Simulation summary

Within HSE06+BSE, monoclinic Na2H2ClF3 in Pm, No. 6 (+4.5% biaxial strain in the (001) plane, other dimensions held) is found to have a binding energy of the lowest zero-momentum exciton of 1.647 eV, an EX (lowest bright state) of 4.511 eV and a refractive index at λ = 589 nm from the Bethe–Salpeter equation of 1.462. Within HSE06+BSE, Sc2GeO4 in Fd-3m (at 16 GPa) is found to have a binding energy of the lowest zero-momentum exciton of 0.465 eV and a refractive index at λ = 589 nm from the Bethe–Salpeter equation of 2.689. Within HSE06+BSE, Sr2LuAsO6 in C2/m (remark: doubtful) is found to have a binding energy of the lowest zero-momentum exciton of 0.720 eV and a refractive index at λ = 589 nm from the Bethe–Salpeter equation of 2.004. ZnO2 in Pa-3 (-3% biaxial strain in the (001) plane) was studied in HSE06+BSE, where its binding energy of the lowest zero-momentum exciton equals 1.160 eV, its EX (lowest bright state) equals 3.378 eV and its refractive index at λ = 589 nm from the Bethe–Salpeter equation equals 1.922. Within HSE06+BSE, orthorhombic HCdOF in Pnma, No. 62 is found to have a binding energy of the lowest zero-momentum exciton of 0.723 eV, an EX (lowest bright state) of 3.053 eV and a refractive index at λ = 589 nm from the Bethe–Salpeter equation of 1.719. AsOF in P21 was studied in G0W0+BSE, where its binding energy of the lowest zero-momentum exciton equals 1.074 eV, its EX (lowest bright state) equals 5.858 eV and its refractive index at λ = 589 nm from the Bethe–Salpeter equation equals 1.834. Within HSE06+BSE, monoclinic CaLa2TiO6 in C2/m, No. 12 (remark: doubtful) is found to have a binding energy of the lowest zero-momentum exciton of 0.689 eV, an EX (lowest bright state) of 4.491 eV and a refractive index at λ = 589 nm from the Bethe–Salpeter equation of 2.248. Within HSE06+BSE, LaCuO2 in P63/mmc (remark: doubtful) is found to have a binding energy of the lowest zero-momentum exciton of 0.723 eV, an EX (lowest bright state) of 3.466 eV and a refractive index at λ = 589 nm from the Bethe–Salpeter equation of 2.254. Within HSE06+BSE, MgV2O6 in Amm2 is found to have a binding energy of the lowest zero-momentum exciton of 1.924 eV and an EX (lowest bright state) of 2.065 eV. Within HSE06+BSE, zinc-blende lithium iodide in F-43m, No. 216 is found to have a binding energy of the lowest zero-momentum exciton of 0.544 eV, an EX (lowest bright state) of 4.864 eV and a refractive index at λ = 589 nm from the Bethe–Salpeter equation of 2.042. Measurements on LiI (Fm-3m) find a refractive index of 1.955 (at 589 nm, 298 K). cubic MgZrF6 (magnesium fluorozirconate) in Fm-3m, No. 225 was studied in HSE06+BSE, where its binding energy of the lowest zero-momentum exciton equals 3.655 eV, its EX (lowest bright state) equals 6.585 eV and its refractive index at λ = 589 nm from the Bethe–Salpeter equation equals 1.484. Within G0W0+BSE, orthorhombic AlPS4 (aluminium thiophosphate) in I222, No. 23 is found to have a binding energy of the lowest zero-momentum exciton of 1.038 eV and a refractive index at λ = 589 nm from the Bethe–Salpeter equation of 2.120.